[r2SCAN+D4] BiSbO2Br2 (Imma): unit-cell volume = 493.4 Å³, number of atoms in the cell = 24
[r²SCAN] Rb4AuBr2Cl (P2/m): unit-cell volume = 322.7 Å³, number of formula units Z = 1, volume per atom = 40.34 Å³
[GGA-PBEsol] KZn2Al2 (I4/mmm): unit-cell volume = 213.3 Å³, number of formula units Z = 2
[r²SCAN] WMoN2 (P-6m2): unit-cell volume = 80.08 Å³, number of atoms in the cell = 8, volume per atom = 10.01 Å³